First-principles data

According to r²SCAN+rVV10, K4Pa3PuTe8 in R-3m has a resistivity times mean free path along worst axis of 321 ×10⁻¹⁶ Ω m² and a spin polarisation of current of 100 %.